- tetragonal S4 V5 (I4/m): r2SCAN fractional change in magnetic moment per fractional change in volume 3.98, bulk modulus 54.0 GPa
- orthorhombic Ca3 Fe2 O7 (Cmc2₁): r2SCAN+U fractional change in magnetic moment per fractional change in volume 0.19, bulk modulus 147 GPa